Calculated properties

When HgVTeO6 (C2/c, No. 15) is calculated with r²SCAN shifted to the HSE06 gap, the n(0) is 2.07, the ε_∞ is 4.31, the refractive index n (λ = 589 nm) is 2.14, the long-wavelength birefringence is 0.205, the Δn at 589 nm is 0.247 and the Abbe's number is 19.